First-principles data

According to r2SCANh, Cs2KCd3P3 in P-62m has a unit cell volume of 282.3 Å³, a number of formula units Z of 1 and a volume per atom of 31.37 Å³.

According to DFT-PBE, Ca2TiNbO6 in P4/mmm has a unit cell volume of 124.1 Å³ and a number of atoms in the cell of 10.

According to DFT-PBEsol, W2Nb2GeSi7 in Pm has a unit cell volume (12 atoms) of 169.2 Å³.

According to vdW-DF-cx, RuPtAl2 in P4/mmm has a unit cell volume (Z = 1) of 54.50 Å³.

According to DFT-r2SCAN, LaPt2GeSb in P21/m has a unit cell volume of 211.4 Å³ and a number of formula units Z of 2.

According to DFT-r2SCAN, KTeOF3 in P42/n has a unit cell volume (48 atoms) of 802.1 Å³.

According to DFT-PBEsol, PbGeSi16C2 in Cm (remark: doubtful: the cells may differ in a second way, such as a distortion that only some of them made, so their differences needn't come from the stated change) has a unit cell volume (40 atoms) of 763.0 Å³.

According to EAM (force field), Fe2CoPd in P4/mmm has a unit cell volume of 49.49 Å³, a number of formula units Z of 1 and a volume per atom of 12.37 Å³.

At the r2SCAN+U+rVV10 level, VSbO4Se in P21 shows a unit cell volume of 980.0 Å³ and a number of atoms in the cell of 70.

At the DFT-r2SCAN level, La4SbTe7 in P-4m2 shows a unit cell volume (12 atoms) of 385.7 Å³.

According to DFT-r2SCAN, TlZnMoO4(OH) in P212121 has a unit cell volume (Z = 4) of 500.4 Å³ and a volume per atom of 13.90 Å³.

At the DFT-PBEsol level, B5P2BiSb2 in R3m shows a unit cell volume (hexagonal axes) of 472.8 Å³, a number of formula units Z of 3 and a volume per atom of 15.76 Å³.